First-principles data

We ran HSE on a defect pair of a Mg-on-Si substitution and a Mg-on-Si substitution in β-silicon nitride and found that its binding energy (positive if they attract) (Mg_Si(-1) + Mg_Si(-1) → Mg_Si–Mg_Si(-2)) is 0.25 eV and its binding energy (positive if they attract) (Mg_Si(-2) + Mg_Si(-1) → Mg_Si–Mg_Si(-3)) is -0.66 eV.

When P on Si's site next to interstitial H in diamond cubic Si in Fd-3m is calculated with HSE, the binding energy (positive if they attract) (P_Si(+1) + H_i(+1) → P_Si–H_i(+2)) is -0.36 eV and the binding energy (positive if they attract) (P_Si(+1) + H_i(-1) → P_Si–H_i(0)) is 0.95 eV.

When Ti on Hf's site next to interstitial Li in monoclinic HfO2 in P21/c is calculated with HSE, the binding energy (positive if they attract) (Fermi level at the host's own trapped hole's level) is 0.34 eV, the binding energy (positive if they attract) (Fermi level at mid-gap) is 0.40 eV and the binding energy (positive if they attract) (between neutral defects) is 2.47 eV.

We ran HSE on a defect pair of a Ca-on-Ga substitution and a P-on-N substitution in hexagonal gallium nitride (remark: Ca_Ga–P_N can rearrange into a lower defect) and found that its binding energy (positive if they attract) (Fermi level at mid-gap) is -0.50 eV, its binding energy (positive if they attract) (Fermi level at the conduction band's bottom) is -0.50 eV and its binding energy (positive if they attract) (between neutral defects) is 0.12 eV.